At the DFT-r2SCAN level, the (11-1) surface of Fe6Ga5 [C2/m] (ending in half a plane of Fe over Ga) shows a surface energy γ of 1.83 J m⁻².
According to r2SCAN+rVV10, the ordered W₀.₅Mo₀.₅Te₂ (101̄3) surface [P6̄m2] (remark: may be polar) has a surface energy γ of 0.84 J m⁻².
According to DFT-HSE06, the KSbZn (112̄0) surface [P6̄m2] (thickness t = 4.5 Å) has a surface energy γ of 0.42 J m⁻².
At the DFT-r2SCAN level, the InLi₃P₂ (001) surface [P4₂/nmc] shows a surface energy γ of 0.58 J m⁻².
According to DFT-r2SCAN, the AgFSrTe (102) surface [P4/nmm] (AgF termination above Te) has a surface energy γ of 0.40 J m⁻².
At the DFT-r2SCAN level, the Pt₃S₂ (011̄2) surface [R32] (remark: perhaps lowered by a distortion) shows a surface energy γ of 0.28 J m⁻².
At the r2SCAN+rVV10 level, the IrNi₃ (110) surface [P4/mmm] (thickness t = 7.3 Å) (remark: doubtful: it includes the strain energy of another functional's geometry) shows a surface energy γ of 2.87 J m⁻².
According to r2SCAN+rVV10, the (0001) surface of Pb2Sc7N6 [P63/mmc] has a surface energy γ of 0.48 J m⁻².